First-principles data

crystal & space group & system & theory & remark & result \\
\hline
tetragonal LaSc₅Ru₄ & P4/mmm & - & DFT-r2SCAN & - & single-crystal elastic constant C11 208 GPa; single-crystal elastic constant C12 53.5 GPa; single-crystal elastic constant C13 47.1 GPa; single-crystal elastic constant C33 133 GPa; single-crystal elastic constant C44 29.5 GPa; single-crystal elastic constant C66 29.7 GPa \\
monoclinic Cs₂Rb₃NaCl₆ & C2/m & - & DFT-HSE06 & - & calculated Eg 6.13 eV \\
trigonal MgZn₂S₃ & P3m1 & - & PET-OMAD-S (machine-learned potential) & without LO-TO splitting & highest Γ-point phonon frequency 377 cm^-1 \\
ScZrN2 & P4/mmm & -1% uniaxial strain along [110] & HISS & - & lowest ω_opt(Γ) (< 0 if imaginary) 255.0 cm^-1 \\
amorphous Zn55Sn33W12 oxide & - & - & DFT-r2SCAN & a learned potential made the glass & DC dielectric constant 15.264 \\
Sr3La2PuTe6 & C2/m & - & r²SCAN+rVV10 & - & Te 5p partial density of states at the Fermi level per eV per Te atom 0.062 \\
hexagonal Fe₃GaAs & P6̄m2 & - & DFT-r2SCAN & - & reflectance at 450 nm 50 %; reflectance at 550 nm 54 %; reflectance at 633 nm 55 %; reflectance at 650 nm 55 % \\
Hf3SiO8 & P-43m & - & DFT-r2SCAN & - & rate of change of the top mode's frequency with pressure 3.5 cm-1/GPa; mode Grüneisen parameter of the highest-frequency phonon 1.06; minimum of −∂ln ωi/∂ln V over modes with ωi ≥ 50 cm-1 0.07; modulus of volume elasticity 253 GPa \\
orthorhombic CaZr₂N₃ & Immm & - & DFT-r2SCAN & - & average partial charge on calcium by Bader partitioning 1.46 e; average partial charge on zirconium by Bader partitioning 2.08 e; average partial charge on nitrogen by Bader partitioning -1.88 e \\
monoclinic SiH₂Br₆ & C2/c & - & r²SCAN+rVV10 shifted to the HSE06 gap & - & refractive index n at 589 nm for polarisation normal to (100) 1.75; index of refraction along b at a wavelength of 589 nm 1.81; nc(589 nm) 1.83 \\
triclinic C₆H₁₈FeHgN₄S₅Sb₂ & P1̄ & - & r²SCAN+rVV10 & - & average partial charge on sulfur by Bader partitioning -0.87 e \\
LuFCl2 & C2/c & at 16 GPa & DSH & - & calculated Eg 7.69 eV \\